K2U2MoO10 (space group P21/c, monoclinic) by r2SCAN with spin–orbit coupling -> bandgap (r2SCAN, SOC included) 1.62 eV
Ra2AgIO6 (space group Fm-3m, cubic) by HSE06 -> computed band gap Eg 1.82 eV
Cr5Si (space group Cmmm, orthorhombic) by PBEsol -> computed band gap Eg 0.00 eV
HoInTe2 (space group R-3m) by r2SCAN+rVV10 -> Ho 5d projected DOS at the Fermi level (states/eV per Ho atom) 0.056, In 5s projected DOS at the Fermi level (states/eV per In atom) 0.001, In 5p projected DOS at the Fermi level (states/eV per In atom) 0.001, Te 5s projected DOS at the Fermi level (states/eV per Te atom) 0.00, Te 5p projected DOS at the Fermi level (states/eV per Te atom) 0.003
Fr2AlTe3O12 (space group R-3m) by r2SCAN -> atomic volume 14.4 Å³/atom
orthorhombic beryllium silicon nitride, -0.75% isotropic strain within the (001) plane by HSE06 -> longest center-to-vertex distance in the Si coordination polyhedron 1.745 Å, perpendicular strain ε⊥ along the (001) normal 0.227 %
Sr2LaTaN4 (space group Pmn21, orthorhombic) by r2SCAN (remark: signs depend on the cell's orientation) -> clamped-ion electro-optic coefficient r33 2.61 pm/V, clamped-ion electro-optic coefficient r23 -1.26 pm/V, clamped-ion electro-optic coefficient r13 -0.81 pm/V, clamped-ion electro-optic coefficient r42 -1.15 pm/V, clamped-ion electro-optic coefficient r51 -0.83 pm/V
Zn4TeSe3 (space group P-43m), neutral Te vacancy, Te-rich by r2SCAN+rVV10 -> energy of formation 3.38 eV